First-principles data

Within DFT-r2SCAN, GaIr₄Nb₅ (P4/mmm) is found to have an E_hull of 39 meV per atom, an atomisation energy per atom of 6.89 eV per atom, a total density of states (TDOS) at E_F of 0.77 per eV per atom, a γ_band of 18.0 mJ/(mol K²), a density ρ of 13.57 g/cc and an energy of formation including the spin-orbit interaction of -0.542 eV per atom. Within DFT-r2SCAN, Zn₄Mn (C2/m) is found to have an E_hull of 42 meV per atom, an atomisation energy per atom of 1.86 eV per atom, a total density of states (TDOS) at E_F of 0.31 per eV per atom, a γ_band of 3.70 mJ/(mol K²) and a density ρ of 7.45 g/cc.